Within PBEsol+SOC, substitutional lutetium on the strontium site (LuSr) in tetragonal strontium tungstate (25% Lu substitution) is found to have a net spin magnetisation per cell of 0.954 Bohr magnetons and a max. abs. orbital moment on a single atom of 0.010 Bohr magnetons. Within r2SCAN+rVV10, Zn substituting for Mn (next to 4 Co and 4 Mn) in Mn2CoAl (space group F-43m) (1 in 16) is found to have a net spin magnetisation per cell of 59 Bohr magnetons and a maximum atom-resolved spin moment of 3.592 Bohr magnetons.